crystal & space group & theory & result \\
\hline
K2Sr(O2)2 & Ibam & r²SCAN & volume of the conventional unit cell (28 atoms) 468.7 Å³ \\
CsCl-type CsI & Pm-3m & GGA-PBEsol & volume of the conventional unit cell (Z = 1) 91.60 Å³; volume per atom 45.80 Å³ \\
cubic O4 Si1 Sn1 & No. 216 & SevenNet-0+D3(BJ) (machine-learned potential) & cell volume 544.6 Å³; number of formula units Z 4; volume per atom 22.69 Å³ \\
monoclinic Cs2 S3 Te1 Zn3 & No. 5 & HSEsol & volume of the conventional unit cell (36 atoms) 989.6 Å³; volume per atom 27.49 Å³ \\
2H-YCuO$_2$ & No. 194 & PET-OMAD-S+D3(BJ) (machine-learned potential) & cell volume 118.0 Å³; number of formula units Z 2; volume per atom 14.75 Å³ \\
trigonal Cd1 Ge2 I6 & No. 164 & LDA & unit cell volume 299.4 Å³; number of atoms in the cell 9; volume per atom 33.27 Å³ \\
tetragonal Ge1 Mn1 Rb2 S4 & No. 121 & GGA-PBEsol & unit cell volume 395.5 Å³; number of formula units Z 2; volume per atom 24.72 Å³ \\
cubic N4 Zr3 & No. 220 & r²SCAN & volume of the conventional unit cell 444.8 Å³; number of atoms in the cell 28 \\
BaSn2O3 & C2/c & AM05 & unit-cell volume (24 atoms) 502.1 Å³ \\
wurtzite CdTe & P63mc & r²SCAN & unit cell volume 139.9 Å³; number of atoms in the cell 4; volume per atom 34.98 Å³ \\
Na3PO4 & Pmn21 & r²SCAN & unit-cell volume 215.5 Å³; number of atoms in the cell 16; volume per atom 13.47 Å³ \\
Hf2Ta3N4 & P-3m1 & GGA-PBEsol & volume of the unit cell (Z = 1) 106.3 Å³; volume per atom 11.82 Å³ \\